Calculated properties

With r2SCAN meta-GGA, we obtain for Se3 Sn4 Te1 (Cmmm) (+2.4% biaxial strain parallel to (010), zero out-of-plane strain) an energy relative to the unstrained cell of 12.79 meV/atom and a mean in-plane stress, positive in tension of 2.866 GPa.

With r2SCAN meta-GGA, we obtain for rock-salt BaO (Fm-3m) (-2.4% biaxial strain in the (001) plane) an energy relative to the unstrained cell of 12.25 meV/atom and a mean in-plane stress, positive in tension of -4.080 GPa.

Calculations on Cu4 Ge4 Y3 (Immm) (uniaxially strained by -1.5% along [001]) with r2SCAN meta-GGA yield an energy relative to the unstrained cell of 2.458 meV/atom and a uniaxial stress, positive in tension of -3.095 GPa.

Calculations on RbNaZnS2 (C2/c) (+3.6% shear strain between [010] and [100]) with r2SCAN+D3(BJ) yield an energy relative to the unstrained cell of 1.520 meV/atom and a shear stress of 0.546 GPa.